- Cd2TeSe (space group P-4m2), Ag on Cd's site: the study of a defect (r²SCAN+rVV10, along one configuration coordinate) defect luminescence FWHM at room temperature 0.17 eV
- zincblende InP (space group F-43m), substitutional Cu impurity at the In site: the study of a defect (r²SCAN+rVV10, along one configuration coordinate) defect luminescence FWHM at room temperature 0.15 eV